First-principles data

Calculations on In2SeS5 (P1) with rVV10 yield a unit-cell volume of 210.9 Å³ and a number of atoms in the cell of 8.
Calculations on tetragonal double perovskite strontium zinc tungstate with r²SCAN yield a unit-cell volume (20 atoms) of 249.6 Å³.
With MACE-MPA-0+D3(BJ) (machine-learned potential), we obtain for In4SeS3 (P-6m2) a unit-cell volume (16 atoms) of 447.4 Å³.
Calculations on Sc2CrF8 (C2/m) with r²SCAN+rVV10 yield a unit-cell volume of 275.0 Å³, a number of formula units Z of 2 and a volume per atom of 12.50 Å³.
With GGA-PBEsol, we obtain for InGa5As6 (P31m) a unit-cell volume of 282.1 Å³ and a number of formula units Z of 1.
With GGA-PBEsol, we obtain for SrAuGa3 (I4mm) a unit-cell volume (10 atoms) of 206.7 Å³.
With r²SCAN, we obtain for PbZrF6 (Cmme) a unit-cell volume of 450.5 Å³, a number of atoms in the cell of 32 and a volume per atom of 14.08 Å³.
Calculations on Sn4Se3Te (Cmmm) with DFT-LDA yield a unit-cell volume of 428.5 Å³ and a number of formula units Z of 2.
Calculations on NbNiSe5 (Cmcm) with r²SCAN+rVV10 yield a unit-cell volume (Z = 4) of 597.0 Å³.
With DFT-LDA, we obtain for scacchite (manganese dichloride) (remark: not the ground state) a unit-cell volume (hexagonal axes) of 180.9 Å³ and a number of atoms in the cell of 9.
Calculations on SiS2O6 (P2_1/c) with r²SCAN yield a unit-cell volume (Z = 2) of 218.9 Å³.
Calculations on Sc2TaNbO8 (P2) with DFT-LDA yield a unit-cell volume of 134.5 Å³ and a number of formula units Z of 1.
With GAM, we obtain for Zn3InGaSe6 (R3m) a unit-cell volume (hexagonal axes) of 873.7 Å³ and a number of formula units Z of 3.
With r²SCAN, we obtain for MoNb4CN4 (P3m1) a unit-cell volume (Z = 1) of 108.2 Å³.
With DFT-LDA, we obtain for silver antimony telluride (Amm2) a unit-cell volume of 212.8 Å³ and a number of formula units Z of 2.
Calculations on Ti (Fm-3m) with r²SCAN+D3(BJ)-ATM yield a unit-cell volume (4 atoms) of 68.43 Å³.
With r²SCAN, we obtain for Zr2NbIn (P4/mmm) a unit-cell volume of 85.32 Å³ and a number of formula units Z of 1.
With PET-MAD-S 1.6 (machine-learned potential), we obtain for NbRuPtTi (P4mm) a unit-cell volume of 62.44 Å³ and a number of atoms in the cell of 4.
With r²SCAN, we obtain for Ga3S4 (C2/m) a unit-cell volume of 260.6 Å³ and a number of atoms in the cell of 14.
Calculations on GaAl2As3 (I-4m2) with PET-OMAD-S+D3(BJ) (machine-learned potential) yield a unit-cell volume (12 atoms) of 266.2 Å³.
With r²SCAN+D3(BJ)-ATM, we obtain for Sr2PdPtSb2 (Pc) a unit-cell volume (Z = 2) of 318.7 Å³.
Calculations on alpha-copper iodate with r²SCAN+U yield a unit-cell volume of 264.4 Å³ and a number of formula units Z of 2.
Calculations on Dy3Co6Ge5 (Immm) with r²SCAN yield a unit-cell volume of 438.5 Å³ and a number of formula units Z of 2.
Calculations on CuPt-ordered InAlP2 (R3m) with GGA-PBE yield a unit-cell volume (hexagonal axes, 12 atoms) of 282.5 Å³ and a volume per atom of 23.54 Å³.
With r²SCAN+rVV10, we obtain for Rb2Ag2SnSe4 (Ibam) a unit-cell volume (Z = 4) of 1038 Å³ and a volume per atom of 28.82 Å³.
Calculations on Ti2TaPb (P4/mmm) with PET-OMAD-S (machine-learned potential) yield a unit-cell volume of 73.14 Å³ and a number of atoms in the cell of 4.
With GGA-PBEsol, we obtain for Cu32MgHg15O64 (I-4) a unit-cell volume of 2444 Å³ and a number of formula units Z of 2.
With r²SCAN+rVV10, we obtain for Y6CoSb2 (P-62m) a unit-cell volume of 241.5 Å³ and a number of formula units Z of 1.
Calculations on HgRh2NiC (P4/mmm) with GGA-PBEsol yield a unit-cell volume of 63.58 Å³ and a number of atoms in the cell of 5.
Calculations on CaNi2Si (Pmmn) with HSE yield a unit-cell volume of 134.2 Å³ and a number of atoms in the cell of 8.
With GGA-PBEsol, we obtain for chlorargyrite (silver(I) chloride) a unit-cell volume (8 atoms) of 161.8 Å³ and a volume per atom of 20.22 Å³.
Calculations on AsTeBr (P6_3mc) with PET-OMat-S+D3(BJ) (machine-learned potential) yield a unit-cell volume of 169.1 Å³ and a number of atoms in the cell of 6.